spinel Rh₂ZnO₄ / DFT-r2SCAN / formation energy from the elements: -1.15 eV atom⁻¹